DFT results

compound	symmetry	method	plasma frequency [eV]	rms Fermi velocity [×10⁵ m/s]	resistivity times mean free path [×10⁻¹⁶ Ω m²]	lowest plasma frequency [eV]	highest plasma frequency [eV]	resistivity times mean free path along best axis [×10⁻¹⁶ Ω m²]
orthorhombic In₉Y₃Zn₂	Immm	DFT-r2SCAN	3.63	6.51	26.3	3.28	3.93	22.0
tetragonal AlAuBaGe₂	I4mm	DFT-r2SCAN	5.39	9.25	16.4	4.20	5.90	14.2
Ba4RhO2	Cmcm	r2SCAN+rVV10	2.14	3.33	37.6	0.95	2.91	20.0
Y5Rh4Ir	P4/mmm	DFT-r2SCAN	3.76	5.02	19.7	3.48	4.26	16.3
orthorhombic iron trialuminide	Cmcm	DFT-r2SCAN	2.98	3.74	21.8	2.02	3.73	14.7
monoclinic Au₈GaSb₂	C2/m	DFT-r2SCAN	4.92	7.24	15.6	4.37	5.23	13.5
HoReB4	Pbam	DFT-r2SCAN	2.48	3.08	26.8	1.86	2.88	20.3
orthorhombic Pt₂SnY₂	Cmmm	DFT-r2SCAN	4.70	6.21	14.7	3.77	5.14	12.6
hexagonal Ho₅P₁₂Ru₁₉	P6̄2m	DFT-r2SCAN	2.05	2.42	30.2	1.31	3.03	14.0
rhombohedral BBa₂GePt₆	R3̄m	DFT-r2SCAN	3.15	5.77	30.3	1.69	3.66	22.4
Ba6GaI5	C2/m	r2SCAN+rVV10	2.55	5.12	39.5	2.30	2.72	35.3
ScRhCuAu	Pmmm	DFT-r2SCAN	3.28	7.17	34.2	3.18	3.36	33.3
monoclinic CoCuMnSe₃	P2₁/m	r2SCAN+rVV10	1.87	2.88	44.0	0.76	2.92	19.4
rhombohedral Ba₃In₂Pd₇	R3̄m	DFT-r2SCAN	3.13	4.57	24.2	2.65	3.92	16.2
rhombohedral Au₃Ba₈Cu	R3̄m	r2SCAN+rVV10	1.95	2.89	40.9	1.85	2.00	38.8
Mg2PdAu2	C2/m	DFT-r2SCAN	6.15	9.96	13.7	5.20	6.61	12.2
Ca2Pt2Sn	Immm	DFT-r2SCAN	4.44	6.00	17.3	2.56	6.78	8.33
monoclinic AlBaZn₁₁	C2/m	DFT-r2SCAN	4.99	8.89	18.9	4.28	6.12	13.6